When Tb3CuSnS7 [P63] is calculated with r2SCAN, the energy separation ΔE to the next valence band is 0.00 eV. We ran r2SCAN on AsGaMg [C2] and found that its energy separation ΔE to the next valence band is 0.95 eV. When C15H8O4 [P-1] is calculated with r2SCAN+rVV10, the energy separation ΔE to the next valence band is 0.25 eV. When InNbO6Sr2 [Fm-3m] is calculated with r2SCAN, the energy separation ΔE to the next valence band is 0.00 eV. We ran r2SCAN on Al2InN3 [Cc] and found that its energy separation ΔE to the next valence band is 0.04 eV. When Fr4O7PdSi2 [P-1] is calculated with r2SCAN, the energy separation ΔE to the next valence band is 0.12 eV. When Al4BaO7 [C2/c] is calculated with r2SCAN, the energy separation ΔE to the next valence band is 0.71 eV. We ran r2SCAN on CaO5Ti2 [Pmmn] and found that its energy separation ΔE to the next valence band is 0.00 eV. When F4MgPb [Cmc2_1] is calculated with r2SCAN, the energy separation ΔE to the next valence band is 0.00 eV. When C22H32N6O6 [P-1] is calculated with r2SCAN+rVV10, the energy separation ΔE to the next valence band is 0.21 eV. We ran r2SCAN+rVV10 on C6H8NO3P [P2_1] and found that its energy separation ΔE to the next valence band is 0.08 eV. We ran r2SCAN on Na2O3S2 [P2_1/c] and found that its energy separation ΔE to the next valence band is 0.00 eV.